Compound & Space group & Case & Method & Result \\
\hline
Si$_2$(CN$_2$)N$_2$ & #41 & substitutional Cu on the C site, host decomposition products as atomic reservoirs & r2SCAN with HSE06 band edges & E$_f$(q = +1, E$_F$ = E$_{VBM}$) 5.08 eV; E$_f$(q = 0, E$_F$ = E$_{VBM}$) 5.64 eV; E$_f$(q = -1, E$_F$ = E$_{VBM}$) 7.82 eV; E$_f$(q = -2, E$_F$ = E$_{VBM}$) 11.49 eV; E$_f$(q = -3, E$_F$ = E$_{VBM}$) 15.59 eV \\
Cs2AgSbI6 & Fm-3m & - & r2SCAN+rVV10 & heat of formation -0.95 eV atom⁻¹ \\
scheelite-type HfSiO4 & I41/a & - & DFT (r2SCAN) & principal component of the electric field gradient at the oxygen site 6.42 ×10²¹ V/m²; EFG asymmetry (O) 0.94; O quadrupolar coupling magnitude 3.97 MHz; highest pure quadrupole resonance frequency of oxygen 1.06 MHz \\
Sr$_2$PdH$_4$ & #62 & - & DFT (r2SCAN) & mean onsite force constant of the strontium atoms 74 N/m; mean onsite force constant of the palladium atoms 122 N/m; mean onsite force constant of the hydrogen atoms 47 N/m \\